Computed values

Q: What does r2SCAN meta-GGA give for Rh2Al9 [P21/c, monoclinic] (at 600 K)?
A: The 3rd-order/2nd-order force ratio in percent for thermal displacements with classical statistics is 24, the percentage contribution of four-phonon processes to the scattering of heat-carrying phonons is 18 and the 100 × κ_C/(κ_P + κ_C) is 34.

Q: What does r²SCAN+rVV10 give for Hg3PuS2Cl6 [C2/m, monoclinic]?
A: The abs(m_spin) on Pu (SOC) is 3.67 μ_B and the net spin magnetic moment including spin–orbit interaction is 3.84 μB per formula unit.

Task: estimate the r²SCAN+rVV10 result for NdTe [Fm-3m, cubic].
Answer: rms atomic displacement of neodymium per Cartesian direction at 298 K 0.123 Å and rms atomic displacement of tellurium per Cartesian direction at 298 K 0.105 Å

Q: What does PET-OMat-S (machine-learned potential) give for CrMoSi3C5 [R3m, rhombohedral]?
A: The cell volume per atom is 11.1 Å³/atom.

Task: estimate the HSE06 + SOC result for holes in Ba2InSbSe5 [Cmc21].
Answer: S at carrier concentration 1e+18 cm⁻³ and T = 900 K 650 μV/K, S at carrier concentration 1e+19 cm⁻³ and T = 900 K 452 μV/K, S at carrier concentration 1e+20 cm⁻³ and T = 900 K 256 μV/K and S at carrier concentration 1e+21 cm⁻³ and T = 900 K 73 μV/K

Task: estimate the r²SCAN0 result for USi3 [Pm-3m, cubic].
Answer: E_form -0.47 eV atom⁻¹
Measurements on it find a formation enthalpy of -31.6 kcal/mol (298 K).

Q: What does HSE06 hybrid DFT give for S on O's site in amorphous Y2O3 (remark: this method missed its lab check; a learned potential made the glass; only 2 of 5 sites gave a value)?
A: The trap level σ over sites (vertical transition +1 → +2, energies from E_v) is 0.25 eV.

Task: estimate the EAM (force field) result for Ta2W [P4/nmm, tetragonal].
Answer: frequency of the lowest Γ-point optical mode (negative values denote imaginary frequencies) 77.85 cm-1

Task: estimate the r²SCAN+rVV10 result for C17H14ClN3O4 [C2/c, monoclinic].
Answer: m*_DOS (electrons) 5.7 m0, effective density of states in the conduction band at 300 K 3.4e+20 per cm³, energy difference between the first and second conduction bands 0.00 eV, m_h* 10 m0, m_h* (DOS) 9.1 m0 and valence band effective density of states N_v at 300 K 6.9e+20 per cm³

Q: What does r²SCAN+rVV10 give for KLiPaS3 [P21/m]?
A: The E_form is -1.74 eV atom⁻¹.

Task: estimate the r2SCAN meta-GGA result for Cr3Te2S2 [C2/m, monoclinic].
Answer: magnetization 0.77 T and spin polarization at the Fermi level 100 %

Q: What does r²SCAN+rVV10 give for ZnO-MgO-In2O3-Ga2O3 glass (molar ratio 38.5:37.3:18:6.2) (remark: a learned potential made the glass; this method failed its lab check; its conductivities tend to be low)?
A: The κ_AF(300 K) is 0.838 W/m·K and the thermal diffusivity α at 300 K is 0.317 mm²/s.

Q: What does r²SCAN+rVV10 give for the (101) surface of BaThO3 [Pnma]?
A: The specific surface energy is 1.02 J/m^2.

Task: estimate the r2SCAN meta-GGA result for a (110)-oriented Er5Au2Sb surface [I4/mcm, tetragonal] (terminated by a half-occupied layer of Er over Au).
Answer: work function Φ 3.47 eV

Task: estimate the r2SCAN meta-GGA result for Ta2O5-Al2O3-SiO2-Sc2O3 glass (molar ratio 64.2:11.9:16.5:7.3) (remark: a learned potential made the glass).
Answer: static dielectric constant 15.144

Task: estimate the r2SCAN meta-GGA result for LuMnRh2 [Fm-3m, cubic].
Answer: net spin moment 1.15 μ_B/atom

Task: estimate the DFT-LDA result for a substitutional tin impurity at the aluminum site in zinc-blende AlAs [F-43m, cubic] (25% Sn).
Answer: theoretical largest energy gap near the Fermi level 0.505 eV and theoretical energy of the lowest unoccupied state relative to the highest occupied state 0.000 eV
When undoped AlAs (F-43m) is measured, the band gap is 2.17 eV (indirect, approximate).

Task: estimate the DFT (PBEsol) result for Ta2O5 [Pmmn, orthorhombic] (+1% uniaxial strain along [001]).
Answer: lattice thermal conductivity at 300 K, averaged over x, y and z 12.38 W/m·K and average κ_L at 300 K (isotopically pure) 12.39 W/m·K
Experiment gives Ta2O5 (phase not stated) a thermal conductivity of 0.2 W/(m K) (thin film coating, photothermal displacement).

Q: What does r2SCAN meta-GGA give for Ti4Co3Cu [Pmmm, orthorhombic]?
A: The 11 component of the elastic stiffness tensor in Voigt notation is 238 GPa, the 12 component of the elastic stiffness tensor in Voigt notation is 107 GPa, the 13 component of the elastic stiffness tensor in Voigt notation is 106 GPa, the 22 component of the elastic stiffness tensor in Voigt notation is 265 GPa, the 23 component of the elastic stiffness tensor in Voigt notation is 83.7 GPa and the 33 component of the elastic stiffness tensor in Voigt notation is 269 GPa.

Q: What does PET-MAD-S 1.6 (machine-learned potential) give for ZrTaGeSn [P3m1, trigonal]?
A: The compression modulus is 121 GPa.

Q: What does r²SCAN+rVV10 give for Sr3(AsO4)2 [R-3m, rhombohedral]?
A: The interfacial adhesion work W_adh with Ag(001) at the r²SCAN+rVV10 level is 0.52 J/m^2, the interface energy with Ag(001) (r2SCAN+rVV10) is 1.62 J/m^2 and the wetting ratio with the silver (001) surface calculated using r2SCAN with the rVV10 van der Waals correction is 0.20.

Q: What does DFT (PBEsol) give for ordered LuSe0.8S0.2 [I4/mmm, tetragonal]?
A: The E_form is -1.68 eV atom⁻¹.

Q: What does r²SCAN with HSE06 band edges give for a substitutional iron impurity at the barium site in Ba3(BO3)As [P63/mmc, hexagonal] (site 2b at 0 0 0.25, in the growth that favours it most)?
A: The formation energy at the VBM for charge state 0 is 2.79 eV, the formation energy at the VBM for charge state -1 is 4.48 eV and the formation energy at the VBM for charge state -2 is 6.62 eV.

Task: estimate the r2SCAN meta-GGA result for CaBiTi(PO4)3 [R3c].
Answer: mean Bader charge on calcium atoms 1.69 e, mean Bader charge on bismuth atoms 2.14 e, mean Bader charge on titanium atoms 2.44 e, mean Bader charge on phosphorus atoms 3.88 e and mean Bader charge on oxygen atoms -1.49 e